Computed values

Al6 B5 F3 O15 (space group No. 176), 600 K
functional: DFT-r2SCAN
frequency at 50% cumulative lattice thermal conductivity for 100 nm grains: 130 cm-1
frequency at 90% cumulative lattice thermal conductivity for 100 nm grains: 337 cm-1

Ag1 Bi1 O6 Sr2 (space group No. 14), 600 K
functional: DFT-r2SCAN
frequency at 50% cumulative lattice thermal conductivity for 100 nm grains: 52 cm-1
frequency at 90% cumulative lattice thermal conductivity for 100 nm grains: 165 cm-1

NaSi (space group C2/c), at 300 K
functional: DFT-r2SCAN
frequency at 50% cumulative lattice thermal conductivity for 100 nm grains: 42 cm-1
frequency at 90% cumulative lattice thermal conductivity for 100 nm grains: 136 cm-1

O4 Rh1 Sb1 (space group No. 14), 600 K
functional: DFT-r2SCAN
frequency at 50% cumulative lattice thermal conductivity for 100 nm grains: 118 cm-1
frequency at 90% cumulative lattice thermal conductivity for 100 nm grains: 281 cm-1

B3 Ba3 Bi1 O9 (space group No. 148), 300 K
functional: DFT-r2SCAN
frequency at 50% cumulative lattice thermal conductivity for 100 nm grains: 41 cm-1
frequency at 90% cumulative lattice thermal conductivity for 100 nm grains: 162 cm-1

Ba1 Ge2 P2 (space group No. 105), 300 K
functional: DFT-r2SCAN
frequency at 50% cumulative lattice thermal conductivity for 100 nm grains: 42 cm-1
frequency at 90% cumulative lattice thermal conductivity for 100 nm grains: 118 cm-1

HoVO4 (space group I41/amd), at 300 K
functional: DFT-r2SCAN
frequency at 50% cumulative lattice thermal conductivity for 100 nm grains: 78 cm-1
frequency at 90% cumulative lattice thermal conductivity for 100 nm grains: 295 cm-1

Rb2Ni2TeO6 (space group C2/m), at 600 K
functional: r2SCAN+U
frequency at 50% cumulative lattice thermal conductivity for 100 nm grains: 94 cm-1
frequency at 90% cumulative lattice thermal conductivity for 100 nm grains: 246 cm-1

F6 Mn1 Sn1 (space group No. 148), 300 K
functional: r2SCAN+U
frequency at 50% cumulative lattice thermal conductivity for 100 nm grains: 58 cm-1
frequency at 90% cumulative lattice thermal conductivity for 100 nm grains: 175 cm-1

Fe2 Ni1 O8 P2 (space group No. 14), 600 K
functional: r2SCAN+U
frequency at 50% cumulative lattice thermal conductivity for 100 nm grains: 76 cm-1
frequency at 90% cumulative lattice thermal conductivity for 100 nm grains: 190 cm-1

Ru1 Sb1 Ta1 (space group No. 216), 300 K
functional: DFT-r2SCAN
frequency at 50% cumulative lattice thermal conductivity for 100 nm grains: 97 cm-1
frequency at 90% cumulative lattice thermal conductivity for 100 nm grains: 167 cm-1

Cu2ZnO4 (space group I41/a), at 300 K
functional: DFT-r2SCAN
frequency at 50% cumulative lattice thermal conductivity for 100 nm grains: 83 cm-1
frequency at 90% cumulative lattice thermal conductivity for 100 nm grains: 236 cm-1